DFT results

a-Si-B-O (cation ratio Si:B = 73:27)
functional: r²SCAN+rVV10
remark: a learned potential made the glass; the cells have voids
compressional wave velocity: 5.17 km s⁻¹
transverse sound speed cT: 3.03 km s⁻¹

LiSn2As2 [R-3m, #166]
functional: RPBE
P-wave velocity: 2.98 km s⁻¹
S-wave velocity VS: 1.48 km s⁻¹
characteristic Debye temperature Θ: 153 K